DFT results

1. BiRuO₅ [P1, No. 1]: r²SCAN+rVV10 conventional cell volume 220.5 Å³, number of atoms in the cell 14, volume per atom 15.75 Å³